Calculated properties

Compound	Space group	Functional	Result
Al$_{2}$AmSi$_{2}$O$_{8}$	P$\bar{3}$c1, #165	r2SCAN meta-GGA	valence-band separation E$_{v1}$ − E$_{v2}$ within the VBM spin channel 0.00 eV
FrF$_{2}$	I4/mmm, #139	r2SCAN meta-GGA	valence-band separation E$_{v1}$ − E$_{v2}$ within the VBM spin channel 0.00 eV
CsCrP$_{2}$Se$_{3}$S$_{4}$	C2, #5	r²SCAN+rVV10	valence-band separation E$_{v1}$ − E$_{v2}$ within the VBM spin channel 0.14 eV
C$_{10}$H$_{11}$Cl$_{4}$CuN$_{3}$	P$\bar{1}$, #2	r²SCAN+rVV10	valence-band separation E$_{v1}$ − E$_{v2}$ within the VBM spin channel 0.20 eV
CsKPuF6	P-31c	r2SCAN meta-GGA	valence-band separation E$_{v1}$ − E$_{v2}$ within the VBM spin channel 0.00 eV; absolute VBM↑–VBM↓ separation 2.74 eV
ZnFeGaO$_{4}$	Imma, #74	r²SCAN+U	valence-band separation E$_{v1}$ − E$_{v2}$ within the VBM spin channel 0.12 eV
RbURuO6	Imma	r2SCAN meta-GGA	valence-band separation E$_{v1}$ − E$_{v2}$ within the VBM spin channel 0.04 eV
Cu$_{2}$SnF$_{8}$	C2/m, #12	r2SCAN meta-GGA	valence-band separation E$_{v1}$ − E$_{v2}$ within the VBM spin channel 0.02 eV